Computed values

[mBEEF] Ag2Sb2Se3S3 (space group Cm) (remark: doubtful: the cell and its end members may not have kept one structure): energy of mixing from AgSbSe3 and AgSbS3 in the Cmcm structure = 8.787 meV/atom